| Compound | Space group | Method | Remark | Result |
|---|---|---|---|---|
| PbSrHfNbO6 | F-43m | GGA-PBE | - | cell volume (Z = 4) 556.7 Å³ |
| fluorite-type NiSi2 | - | optB86b-vdW | - | cell volume (Z = 4) 160.1 Å³ |
| rhombohedral BaCN2 | R-3c, rhombohedral | r²SCAN | - | cell volume (hexagonal axes, 72 atoms) 1442 Å³ |
| orthorhombic WMoS4 | Pmmn, orthorhombic | PET-OMat-S+D3(BJ) (machine-learned potential) | - | cell volume 210.9 Å³; number of formula units Z 2; volume per atom 17.57 Å³ |
| VGe2 | P6222 | r²SCAN | - | cell volume (Z = 3) 130.0 Å³; volume per atom 14.44 Å³ |
| monoclinic Sc4HfN5 | C2/m, monoclinic | r²SCAN | - | cell volume (20 atoms) 227.8 Å³; volume per atom 11.39 Å³ |
| ZrAgGa2 | P4/mmm | PET-OMAD-S (machine-learned potential) | - | cell volume (4 atoms) 68.41 Å³ |
| Ba2TiPbO6 | P4/mmm | SevenNet-0 (machine-learned potential) | - | cell volume (Z = 1) 147.6 Å³; volume per atom 14.76 Å³ |
| Hg4SSeTe2 | Amm2 | GGA-PBEsol | - | cell volume 986.7 Å³; number of formula units Z 4 |
| rhombohedral OsVF6 | R-3, rhombohedral | r²SCAN+U | - | cell volume (hexagonal axes, Z = 3) 310.1 Å³ |
| GdNiAl2 | Cmcm | r²SCAN | - | cell volume (16 atoms) 288.3 Å³ |
| HfZnGa2 | P4/mmm | MACE-MPA-0 (machine-learned potential) | - | cell volume (Z = 1) 66.21 Å³ |
| hexagonal WAu3 | P63/mmc, hexagonal | r²SCAN+rVV10 | - | cell volume (8 atoms) 134.4 Å³; volume per atom 16.80 Å³ |
| trigonal InGaAlP3 | P3m1, trigonal | MACE-MPA-0 (machine-learned potential) | - | cell volume (6 atoms) 136.2 Å³ |
| trigonal PtS2 | P-3m1, trigonal | r²SCAN+rVV10 | doubtful: it relaxed to a cell whose proportions differ from the given one's by over 8% | cell volume 56.13 Å³; number of atoms in the cell 3 |
| orthorhombic CaPtH4 | Immm, orthorhombic | GGA-PBEsol | - | cell volume 124.7 Å³; number of atoms in the cell 12 |
| MnO2 | I4/m | r²SCAN | not the ground state | cell volume (24 atoms) 269.2 Å³ |
| hexagonal KHgSb | P63/mmc, hexagonal | r²SCAN | - | cell volume (Z = 2) 208.1 Å³ |
| cubic LiMoRuIn | F-43m, cubic | r²SCAN+rVV10 | - | cell volume (16 atoms) 238.7 Å³ |
| B2 RuAl | Pm-3m | revPBE | - | cell volume 27.40 Å³; number of atoms in the cell 2 |
| Ni6BC | Pmn21 | r²SCAN | - | cell volume (16 atoms) 145.4 Å³ |
| fluorite HfO2 | - | PET-OMat-S (machine-learned potential) | - | cell volume 130.4 Å³; number of formula units Z 4 |
| cubic AgSc2S4 | Fd-3m, cubic | r²SCAN | - | cell volume 1218 Å³; number of formula units Z 8; volume per atom 21.75 Å³ |
| rhombohedral NaAl11O17 | R3m, rhombohedral | r²SCAN | - | cell volume (hexagonal axes) 918.7 Å³; number of formula units Z 3; volume per atom 10.56 Å³ |
| La3ScO6 | Pm | SevenNet-l3i5 (machine-learned potential) | - | cell volume 159.2 Å³; number of atoms in the cell 10 |
| Ta2Nb5Ni6 | R-3m | r²SCAN | - | cell volume (hexagonal axes, Z = 3) 556.9 Å³ |
| trigonal SnPtS3Se | P3m1, trigonal | PBE+D3(BJ) | - | cell volume 126.7 Å³; number of formula units Z 1 |
| La2AsP | P4/mmm | PET-OMAD-S (machine-learned potential) | - | cell volume (4 atoms) 112.3 Å³ |
| Ba2PtPdGa6 | R-3m | MACE-MPA-0 (machine-learned potential) | - | cell volume (hexagonal axes, Z = 3) 698.6 Å³ |
| Cd3SeTe2 | P3m1 | PBE+D3(BJ) | - | cell volume 195.3 Å³; number of atoms in the cell 6 |
| tetragonal PbNdV2O5 | P4/mmm, tetragonal | CHGNet 0.3.0 (machine-learned potential) | - | cell volume (9 atoms) 124.8 Å³; volume per atom 13.87 Å³ |
| Ni5O8 | R-3m | r²SCAN | - | cell volume (hexagonal axes) 394.3 Å³; number of formula units Z 3 |